| formula | space group | theory | relative energy E_rel (reference: P3m1 structure) [meV per atom] |
|---|---|---|---|
| zinc-blende ZnS | F-43m | r2SCAN | -0.79 |